DFT results

Q: What does r²SCAN give for Cu2 Sc1 Si2 (space group I4/mmm)?
A: The energy above the convex hull is 0.0 meV per atom, the atomization energy per atom is 4.76 eV per atom, the DOS at E_F is 0.20 per eV per atom, the bare electronic specific heat coefficient γ is 2.40 mJ/(mol K²) and the crystal density is 5.23 g/cm^3.

Task: estimate the r²SCAN result for Ru1 Ti2 (space group Cmcm).
Answer: energy above the convex hull 1 meV per atom, atomization energy per atom 5.80 eV per atom, DOS at E_F 0.73 per eV per atom, bare electronic specific heat coefficient γ 5.19 mJ/(mol K²) and crystal density 7.17 g/cm^3

Q: What does r²SCAN give for Ti3Zn (space group Pm-3n)?
A: The energy above the convex hull is 10 meV per atom, the atomization energy per atom is 4.01 eV per atom, the DOS at E_F is 0.94 per eV per atom, the bare electronic specific heat coefficient γ is 8.84 mJ/(mol K²) and the crystal density is 5.43 g/cm^3.

Q: What does r2SCAN+rVV10 give for Nb2PtSe2S4 (space group C2/m)?
A: The energy above the convex hull is 30 meV per atom, the atomization energy per atom is 5.09 eV per atom, the DOS at E_F is 0.14 per eV per atom, the bare electronic specific heat coefficient γ is 3.06 mJ/(mol K²), the crystal density is 6.06 g/cm^3 and the ΔE_f with SOC is -0.929 eV per atom.

Task: estimate the r²SCAN result for Au1 Mg1 Ni4 (space group F-43m).
Answer: energy above the convex hull 124 meV per atom, atomization energy per atom 4.04 eV per atom, DOS at E_F 0.69 per eV per atom, bare electronic specific heat coefficient γ 9.78 mJ/(mol K²), crystal density 9.96 g/cm^3 and ΔE_f with SOC -0.087 eV per atom

Task: estimate the r2SCAN+rVV10 result for Bi2 Cl8 Cs1 (space group Cmmm).
Answer: energy above the convex hull 40 meV per atom, atomization energy per atom 2.84 eV per atom, DOS at E_F 0.04 per eV per atom, bare electronic specific heat coefficient γ 1.1 mJ/(mol K²), crystal density 4.44 g/cm^3 and ΔE_f with SOC -1.267 eV per atom

Q: What does r²SCAN give for Ag1 Pd2 Sr1 (space group R-3m)?
A: The energy above the convex hull is 1 meV per atom, the atomization energy per atom is 3.72 eV per atom, the DOS at E_F is 0.30 per eV per atom, the bare electronic specific heat coefficient γ is 2.84 mJ/(mol K²) and the crystal density is 8.38 g/cm^3.

Q: What does r²SCAN give for Au3 La3 Ni1 (space group Imm2)?
A: The energy above the convex hull is 33 meV per atom, the atomization energy per atom is 4.57 eV per atom, the DOS at E_F is 0.69 per eV per atom, the bare electronic specific heat coefficient γ is 11.48 mJ/(mol K²), the crystal density is 9.96 g/cm^3 and the ΔE_f with SOC is -0.776 eV per atom.

Q: What does r2SCAN+rVV10 give for Ni2 Sb4 Sr3 (space group C2/m)?
A: The energy above the convex hull is 90 meV per atom, the atomization energy per atom is 3.74 eV per atom, the DOS at E_F is 0.28 per eV per atom, the bare electronic specific heat coefficient γ is 5.94 mJ/(mol K²), the crystal density is 5.88 g/cm^3 and the ΔE_f with SOC is -0.759 eV per atom.

Task: estimate the r²SCAN result for ScNiGa2 (space group Cmcm).
Answer: energy above the convex hull 0.0 meV per atom, atomization energy per atom 4.28 eV per atom, DOS at E_F 0.37 per eV per atom, bare electronic specific heat coefficient γ 3.44 mJ/(mol K²) and crystal density 6.60 g/cm^3

Q: What does r²SCAN give for Ni1 O1 Pd1 (space group P4/mmm)?
A: The energy above the convex hull is 341 meV per atom, the atomization energy per atom is 4.30 eV per atom, the DOS at E_F is 0.40 per eV per atom, the bare electronic specific heat coefficient γ is 2.82 mJ/(mol K²) and the crystal density is 8.67 g/cm^3.

Task: estimate the r²SCAN result for Li2Ag2Al (space group C2/m).
Answer: energy above the convex hull 10 meV per atom, atomization energy per atom 2.70 eV per atom, DOS at E_F 0.33 per eV per atom, bare electronic specific heat coefficient γ 3.90 mJ/(mol K²) and crystal density 5.43 g/cm^3